Calculations on rhombohedral As1 Bi3 Ga4 (R3m) with r2SCAN+rVV10 yield a wavelength of the dip in reflectivity of 460 nm and a dip reflectivity R_dip of 39 %.
Calculations on cubic F1 Ga2 La6 N1 (Fm-3m) with r2SCAN+rVV10 yield a wavelength of the dip in reflectivity of 540 nm and a dip reflectivity R_dip of 58 %.
With r2SCAN+rVV10, we obtain for tetragonal La5 N2 Sn2 (P4/mmm) a wavelength of the dip in reflectivity of 480 nm and a dip reflectivity R_dip of 40 %.
Calculations on SrRh4Bi12 (Im-3) with r2SCAN+rVV10 yield a wavelength of the dip in reflectivity of 390 nm and a dip reflectivity R_dip of 53 %.
With r²SCAN, we obtain for SrHgCd (P-6m2) a wavelength of the dip in reflectivity of 410 nm and a dip reflectivity R_dip of 23 %.
With r²SCAN, we obtain for orthorhombic Au3 Pt1 Y2 (Pmm2) a wavelength of the dip in reflectivity of 520 nm and a dip reflectivity R_dip of 35 %.
Calculations on Y2CH2 (P-3m1) with r²SCAN yield a wavelength of the dip in reflectivity of 400 nm and a dip reflectivity R_dip of 17 %.
With r²SCAN, we obtain for tetragonal Ir1 La1 Sn5 (P4/mmm) a wavelength of the dip in reflectivity of 620 nm and a dip reflectivity R_dip of 59 %.